Within r2SCAN+U, rhombohedral CeCu3F12Rb2 in R-3m is found to have a shortest Cu–F distance of 1.90 Å, a shortest Ce–F distance of 2.19 Å and a shortest Rb–F distance of 3.01 Å. Within r2SCAN+rVV10, monoclinic ordered VSe1.5S0.5 in Pm is found to have a shortest V–S distance of 2.31 Å and a shortest V–Se distance of 2.45 Å.